Formula & Symmetry & Theory & Bulk modulus [GPa] \\
\hline
Co10AlB3 & Fm-3m, no. 225 & r²SCAN & 223 \\
ThCr2Si2-type LaPd2As2 & - & r²SCAN & 112 \\